Simulation summary

formula & space group & system & theory & result \\
\hline
Mg3ZnO4 & Pmmm & +1.2% biaxial strain in the (001) plane & r2SCAN & longest Mg bond length in the first coordination shell 2.132 Å; out-of-plane strain ε$_{⊥}$ for the (001) orientation -0.601 % \\
orthorhombic Mg$_{2}$MoO$_{5}$ & Cmcm & at 10 GPa & r2SCAN & longest Mg bond length in the first coordination shell 2.181 Å; volume change -6.500 % \\